First-principles data

At the DFT-PBEsol level, Zr3AlC2 MAX phase shows a volume of the unit cell of 186.9 Å³ and a number of atoms in the cell of 12.
At the AM05 level, A15 Nb3Sn shows a volume of the unit cell (Z = 2) of 146.4 Å³.
According to HSE12, Mg2Pd3Sb [No. 164] has a volume of the unit cell (Z = 1) of 99.26 Å³ and a volume per atom of 16.54 Å³.
According to DFT-r2SCAN, SrAu2Cd5 [No. 71] has a volume of the unit cell of 377.1 Å³ and a number of atoms in the cell of 16.
According to r²SCAN+U, Dy2MnTcO6 [P21/c] has a volume of the unit cell (Z = 2) of 237.6 Å³.
According to DFT-PBE, Bi2RuAlO6 [No. 87] has a volume of the unit cell of 235.4 Å³ and a number of atoms in the cell of 20.
According to DFT-r2SCAN, HfTa4C5 [No. 194] has a volume of the unit cell of 229.2 Å³, a number of atoms in the cell of 20 and a volume per atom of 11.46 Å³.
According to DFT-PBEsol, double perovskite Ba2CoMoO6 has a volume of the unit cell of 512.9 Å³ and a number of formula units Z of 4.